DFT results

At the r²SCAN level, B31 NiSi (011) (remark: on (011), next to Si) shows an activation barrier Ea for NH3(ads) dissociation calculated with the r2SCAN functional of 0.77 eV, an energy of the NH3 dissociation transition state with the r2SCAN functional of -0.151 eV and a DFT-r2SCAN energy of side-by-side NH3 dissociation products of -1.69 eV.